Simulation summary

crystal & space group & system & theory & remark & result & lab value \\
\hline
ordered W$_{0.5}$Mo$_{0.5}$F$_3$ (01$\bar{1}$2) surface & R$\bar{3}$, rhombohedral & terminated by 2 F, with 2 F and WMo beneath, from the bulk band edges & hybrid DFT (HSE06) & - & surface ionization energy 7.72 eV & - \\
BaAg2GeS4 & I222 & (100) surface, 10.0 Å film & optB86b-vdW & doubtful: a label or description may not fit the structure that was computed & surface ionization energy 5.36 eV & - \\
orthorhombic LaScO3 & Pnma & (100) surface & r2SCAN+rVV10 & - & surface ionization energy 5.88 eV & - \\
SnS$_2$ (0001) surface & R$\bar{3}$m, rhombohedral & S-terminated, with Sn beneath, from the bulk band edges & hybrid DFT (HSE06) & - & surface ionization energy 7.31 eV & SnS2 (P-3m1): surface ionisation energy 6.44 eV (single crystal, 300 K, slight surface contamination, possible band bending, XPS) \\
LTT La$_2$NiO$_4$ (1 1 2) surface & - & O-terminated, with half a plane of O and LaO beneath, from the bulk band edges & hybrid DFT (HSE06) & - & surface ionization energy 4.72 eV & - \\
IrPTe (0 0 1) surface & Pbca, orthorhombic & slab thickness = 6.1 Å & hybrid DFT (HSE06) & - & surface ionization energy 5.55 eV & - \\
BaSc4Si5O17 & P21/m & (010) surface, ending in half a plane of O over ScO, from the bulk band edges & hybrid DFT (HSE06) & - & surface ionization energy 8.75 eV & - \\
NaNb$_3$O$_8$ (1 1 0) surface & Ibam, orthorhombic & terminated by 2 O, with O and Na$_2$Nb$_2$ beneath, from the bulk band edges & DFT (r2SCAN) & - & surface ionization energy 6.63 eV & - \\
RbNaTlBi & - & film, in (11$\bar{2}$0) orientation,, roughly 11 angstroms thick, using the ordered phase's crystallographic axes, outermost sodium atoms replaced by lithium & DFT (r2SCAN) & - & ionization energy 3.15 eV & - \\
Gd2ZrO5 & Cmcm & (110) surface, ending in 2 O over O, from the bulk band edges & DFT (r2SCAN) & - & surface ionization energy 5.84 eV & - \\
Na$_2$CdSTe (11$\bar{2}$0) surface & P3m1, trigonal & slab thickness = 4.6 Å & DFT-PBEsol & - & surface ionization energy 4.46 eV & - \\
Ca3Ti2O7 & I4/mmm & (001) surface, ending in TiO2 over Ca, from the bulk band edges & DFT (r2SCAN) & - & surface ionization energy 6.20 eV & - \\